Cd2ZnSe3 (Imm2), Se on the Zn site, in the growth environment that most promotes this defect by r2SCAN+rVV10 with HSE06 band edges (remark: further charges may be stable) → energy of defect formation with the Fermi level at the gap centre 1.70 eV
LaLu(BO3)2 (P21/m) by r²SCAN → volume per atom 12 A^3/atom